At the HSE level, C22H20CdN6O10 (No. 2) shows a calculated minimum direct band gap of 3.31 eV and a calculated band-gap energy (incl. SOC) of 3.27 eV. According to HSE, Ba3CaRe2O9 (P-3m1) has a calculated minimum direct band gap of 1.06 eV. At the r²SCAN level, AlBaBO4 (No. 146) shows a calculated minimum direct band gap of 4.97 eV. According to HSE, BeAg2SiS4 (No. 82) has a calculated minimum direct band gap of 3.52 eV. At the HSE level, lithium strontium protactinium fluoride (Li2SrPaF8) (No. 82) shows a calculated minimum direct band gap of 3.37 eV. At the HSE level, MoFeSbO6 (No. 102) shows a calculated minimum direct band gap of 1.33 eV. At the r2SCANh level, ZrHfSr2Se2S4 (No. 11) shows a calculated minimum direct band gap of 1.46 eV, a calculated band-gap energy (incl. SOC) of 1.42 eV, a density ρ of 5.11 g/cm³ and a decomposition energy (negative if stable) of 28 meV per atom. According to HSE, C13H13BrN2O5 (P21) has a calculated minimum direct band gap of 3.39 eV and a calculated band-gap energy (incl. SOC) of 3.35 eV. According to GW (G0W0 from r2SCAN), AgNH3Br (No. 11) has a calculated minimum direct band gap of 4.59 eV, a quasiparticle weight at the valence band maximum of 0.79, a quasiparticle renormalization factor Z at the CBM of 0.83, a calculated band-gap energy (incl. SOC) of 4.33 eV and a calculated Eg^dir (with SOC) of 4.56 eV. At the GW (G0W0 from r2SCAN) level, half-Heusler SnPtTi shows a calculated minimum direct band gap of 1.70 eV, a quasiparticle weight at the valence band maximum of 0.71, a quasiparticle renormalization factor Z at the CBM of 0.71, a calculated band-gap energy (incl. SOC) of 0.87 eV and a calculated Eg^dir (with SOC) of 1.61 eV. According to HSE, rubidium copper bromide (RbCu4Br7) (No. 31) has a calculated minimum direct band gap of 0.08 eV. According to HSE, HfTl2Br2Cl4 (No. 12) has a calculated minimum direct band gap of 4.66 eV, a calculated band-gap energy (incl. SOC) of 4.38 eV and a calculated Eg^dir (with SOC) of 4.48 eV. At the HSE level, iron dititanate (FeTi2O5) (No. 15) shows a calculated minimum direct band gap of 2.04 eV. At the r2SCAN+rVV10 level, rubidium strontium calcium bromide (Rb2SrCaBr6) (No. 14) shows a calculated minimum direct band gap of 5.31 eV. According to HSE, strontium mercury zinc fluoride (SrHgZnF6) (No. 163) has a calculated minimum direct band gap of 4.97 eV, a calculated band-gap energy (incl. SOC) of 4.83 eV and a calculated Eg^dir (with SOC) of 4.83 eV. At the r2SCAN+U level, CrSrAsO6 (No. 149) shows a calculated minimum direct band gap of 0.74 eV. According to HSE, barium titanate (BaTiO3) (No. 38) has a calculated minimum direct band gap of 4.19 eV. In the lab, BaTiO3 (tetragonal, P4mm) shows a smallest direct gap of 3.13 eV (single crystal, 298 K, from k^2 extrapolation, optical absorption edge). At the r²SCAN level, sodium strontium bismuth oxide (NaSr3BiO6) (No. 167) shows a calculated minimum direct band gap of 2.72 eV and a calculated band-gap energy (incl. SOC) of 2.55 eV. At the r2SCAN+rVV10 level, cesium sodium arsenide (Cs2NaAs) (No. 194) shows a calculated minimum direct band gap of 0.75 eV. According to HSE, lithium lead gallium fluoride (LiPbGaF6) (No. 149) has a calculated minimum direct band gap of 6.69 eV, a calculated band-gap energy (incl. SOC) of 5.81 eV and a calculated Eg^dir (with SOC) of 5.81 eV. At the HSE level, Ba3Fe2Ta6O21 (C2/c) shows a calculated minimum direct band gap of 3.88 eV and a calculated band-gap energy (incl. SOC) of 3.71 eV. According to HSE, potassium dysprosium holmium oxide (K3DyHo2O6) (No. 12) (remark: 4f levels left out) has a calculated minimum direct band gap of 5.67 eV. According to HSE, CsOF8P (No. 14) has a calculated minimum direct band gap of 6.27 eV. At the HSE level, Tl6Se2S (No. 12) shows a calculated minimum direct band gap of 1.04 eV, a calculated band-gap energy (incl. SOC) of 0.59 eV and a calculated Eg^dir (with SOC) of 0.86 eV.